Calculated properties

Formula  Symmetry  Case  Functional  Hole deformation potential [eV]
SnGeSe2  R3m  temperature: 900, bands: hse06, carriers: holes, doping: 19  strained cells' levels (r2SCAN, without spin-orbit coupling)  3.8
Ca1 N2 Sn1  Fd3̄m  temperature: 600, bands: hse06, carriers: holes, doping: 19  strained cells' levels (r2SCAN, without spin-orbit coupling)  2.5
Cd4TeSe3  Pmm2  -  strained cells' levels (r2SCAN, without spin-orbit coupling)  2.1
VCu$_2$CsTe$_4$  C2, monoclinic  temperature: 600, bands: hse06, carriers: holes, doping: 19  strained cells' levels (r2SCAN, without spin-orbit coupling)  0.6